MnCrVO6 (space group P-421m) was studied in HSEsol, where its calculated bandgap equals 1.4 eV. Within MGGAC, LiO₂I (space group C2/c) is found to have an E_onset (α = 10 μm⁻¹) of 2.501 eV, a 589 nm reflectivity of 24.35 %, an optical constant n at 589 nm of 2.944, an extinction coefficient k at 589 nm of 0.115, an optical constant n at 193 nm of 1.671 and an extinction coefficient k at 193 nm of 1.182. VMnO₃-II was studied in r2SCAN+U, where its magnitude of the V quadrupole coupling constant equals 3.59 MHz and its highest nuclear quadrupole resonance frequency of vanadium equals 0.715 MHz. Li2AgVSe4 (space group I-4) was studied in r2SCAN, where its E_above_hull equals 43 meV/atom, its atomisation energy per atom equals 3.45 eV atom⁻¹ and its mass per unit volume equals 4.16 g/cm3.